DFT results

formula & symmetry & case & theory & result & experiment \\
\hline
K$_4$P$_2$S$_6$·4H$_2$O(010) & P2$_1$/c & top layer K, then KS, from the bulk band edges & HSE06 & CBM depth below vacuum 1.1 eV & - \\
Ag$_2$GaBS$_4$ & I-4 & temp. 300 K & r2SCAN & frequency at 50% cumulative lattice thermal conductivity 40 1/cm; frequency at 90% cumulative lattice thermal conductivity 139 1/cm & - \\
rock-salt mercuric telluride & - & under an applied pressure of 4 GPa & TASK & computed energy gap 0.0 eV & HgTe (phase not stated) at ambient pressure: band gap 0.0 eV (zero-gap material) \\
FeRh$_2$Zn(114) & I4/mmm & - & r2SCAN & surface energy 2.1 J m⁻² & - \\
Ba$_2$SrAu & Pmmn & - & SG4 & average DOS within approximately ±0.2 eV of the Fermi level 1.167 states/eV per atom & - \\
FePSe & P21/c & (001) surface, ending in P over Se & r2SCAN & outward relaxation of surface P atoms relative to the slab center -0.41 Å & - \\
Y$_2$Ir$_5$P$_2$ & P4/mmm & - & Eliashberg theory (on r2SCAN's linear response, with PBEsol's spin-orbit correction) & Sommerfeld coefficient γ (r2SCAN, SOC-corrected where applicable) 7.40 mJ/(mol K²); T$_c$ (anisotropic Eliashberg, r2SCAN, any SOC correction included) 0.0 K; electron-phonon coupling constant 0.19; superconducting critical temperature T$_c$ from the isotropic Eliashberg equations 0.0 K; product λ⟨ω²⟩ of EPC constant and mean square phonon frequency in r2SCAN, with any SOC correction 116 meV²; logarithmic average phonon frequency ω$_{log}$ in r2SCAN, including any spin-orbit correction 18.4 meV & - \\
CeY2UO8 & Pmmm & - & r2SCAN & energy offset between the first and second valence bands 0.31 eV & - \\